Crystal  Space group  Theory  Result
Pb2Y2La2C  I4/mmm  r2SCAN meta-GGA  electronic density of states N(EF) with SO coupling 0.07 per eV per atom
Ni5ZrSc4  P4/mmm  r2SCAN meta-GGA  electric field gradient Vzz at Zr 0.91 ×10²¹ V/m²; η of the EFG at Zr 0.00; Zr NQCC (absolute value) 3.88 MHz; Zr NQR frequency ν_NQR (highest line) 1.17 MHz